Simulation summary

lanthanum tantalum niobium nitride LaTa₂NbN₆ (space group Cm) by r²SCAN → magnetic moment 0.00 μB per formula unit